Crystal	Symmetry	Case	Functional	Remark	Result	experiment
SiGe5N8	Pm	neutral N vacancy (site 7 of 8), 28-atom cell, from the pure elements	DFT-LDA	doubtful: it includes the strain energy of another functional's geometry	defect formation energy 3.24 eV	-
RbGeBr3	R3m	-	r²SCAN+rVV10	-	maximum thickness-extensional electromechanical coupling k_t² 35.4 %; maximum longitudinal piezoelectric coefficient d_33 94.2 pC/N; maximum longitudinal piezoelectric constant e_33 1.32 C/m2; maximum longitudinal piezoelectric voltage coefficient 307.6 mV m/N; hydrostatic piezoelectric coefficient d_h 71.9 pC/N; max. piezoelectric shear coefficient d_shear 78.2 pC/N	-
hcp Ag	#194	-	DFT (PBE)	without LO-TO splitting	highest optical phonon frequency at Γ 173 cm-1	-
rock salt BaSe	#225	-	GW (G0W0@PBEsol)	-	calculated E_g (direct) 3.275 eV	smallest direct gap = 3.66 eV (NaCl structure, 2 K, at X)
ThSi4O10	#130	-	r2SCAN meta-GGA	without LO-TO splitting	highest optical phonon frequency at Γ 1299 cm-1	-
rhombohedral perovskite KNbO3	-	+1% [0001] uniaxial strain	DFT (PBE)	-	calculated E_g (direct) 3.450 eV	-
half-Heusler HfNiSi	-	-	r2SCAN meta-GGA	without LO-TO splitting	highest optical phonon frequency at Γ 308 cm-1	-
zinc-blende InP	F-43m	-2.25% uniaxial strain along [001], other dimensions held	PBE+D3	-	average electron effective mass 0.06 m0	unstrained InP (F-43m): electron mass = 0.079 m_e (298 K, density-of-states)
RuIrSb2	#11	-	r2SCAN meta-GGA	-	heat of formation -0.23 eV/atom	-
BaCuTeF	#129	-	r²SCAN+rVV10	-	V/N 22.5 A^3/atom	-
LiMn3O4	#121	-	r²SCAN+U	-	density 4.29 g/cm3; signed distance to the hull of all other phases (positive above) 123 meV/atom	-
TiHf3NbC5	Cm	neutral C vacancy (site 4 of 5), 30-atom cell	optB88-vdW	-	DOS within ~0.4 eV of E_F 0.246 states/eV per atom	-